First-principles data

NaCrFeP2 (space group P4/nmm) by DFT (r2SCAN) → total magnetic moment per formula unit 0.00 μB
NaPd3Sb2 (sodium palladium antimonide) (space group P6mm) by DFT (r2SCAN) → total magnetic moment 0.00 μB per formula unit
HgGeTe (space group Pnma) by r2SCAN+rVV10 → total magnetization per formula unit 0.00 Bohr magnetons
GdAuZn2Ga intermetallic (space group I-4m2) by PBEsol+SOC (remark: another spin order may be lower) → magnetic moment per formula unit 7.13 μB
LaPtCd intermetallic (space group P-62m) by DFT (r2SCAN) → net magnetic moment 0.00 μB/formula unit
Co3Pb2Al intermetallic (space group I4/mmm) by DFT (r2SCAN) (remark: another spin order may be lower) → total magnetic moment 2.51 μB/formula unit
Fe5Pt4 (space group I4/mmm) by DFT (r2SCAN) → net moment 16.92 μB/formula unit
Hf5TlPbB8 (space group P3m1) by DFT (r2SCAN) → magnetic moment 0.00 μB per formula unit
Tl4GeS4 (space group Cc) by DFT (r2SCAN) → total magnetic moment 0.00 μB per formula unit
C15 HfFe2 (space group Fd-3m) by DFT (r2SCAN) → magnetic moment per formula unit 3.7 μB
GdCu2In (space group Fm-3m) by DFT (LDA) (remark: other calculations of this phase find no net moment) → total spin moment per formula unit 7.04 μB
ZnSeO3 (space group P21/c) by DFT (r2SCAN) → magnetic moment 0.00 μB per formula unit